| Formula | Symmetry | System | Functional | Remark | Result |
|---|---|---|---|---|---|
| orthorhombic TiCoAs | No. 62 | substitutional niobium impurity at the titanium site, 1-in-8 replacement | r2SCAN meta-GGA | - | electronic DOS in a window of about ±0.4 eV centered on the Fermi energy 0.571 states/eV per atom |
| melt-quenched amorphous 35TiO₂-6ZrO₂-59TeO₂ (mol%) | - | - | r2SCAN+rVV10 | a learned potential made the glass | glass-limit thermal conductivity at 300 K from Cahill's formula 0.73 W m-1 K-1; high-temperature limit of the Cahill-Pohl minimum thermal conductivity 0.78 W m-1 K-1; compressional wave velocity 3.87 km s⁻¹; transverse elastic wave velocity 2.19 km s⁻¹ |
| cubic PbHg₃S₄ | No. 215 | - | TASK | - | harmonic average of the effective mass of holes over crystal directions 1.476 m0 |
| triclinic Fe₇O₈ | No. 2 | - | r2SCAN+U | - | E_hull 69 meV per atom; mass density 5.44 g/cm3 |
| orthorhombic ordered Sr₀.₅Ca₀.₅CO₃ | No. 26 | hydrogen at an interstitial site, growth conditions giving the lowest defect formation energy | r2SCAN with HSE06 band edges | - | midgap formation energy 1.93 eV |
| orthorhombic Ir₃PtAl₄ | No. 47 | - | PET-OMat-S (machine-learned potential) | without LO-TO splitting | highest phonon wavenumber at q = 0 (without LO–TO splitting) 325 1/cm |
| tetragonal ScTiO | No. 129 | - | r2SCAN meta-GGA | - | E_form -2.11 eV atom⁻¹ |
| monoclinic indium gallium zinc oxide (InGaZnO₄) | No. 10 | aluminum–nitrogen defect pair (Al_Ga–N_O), ordered alloy phase | r2SCAN meta-GGA | - | binding energy for Al_Ga⁰ + N_O⁰ → (Al_Ga-N_O)⁰ (isolated defects minus complex) -0.15 eV; binding energy for Al_Ga⁰ + N_O⁻¹ → (Al_Ga-N_O)⁻¹ (isolated defects minus complex) -0.26 eV |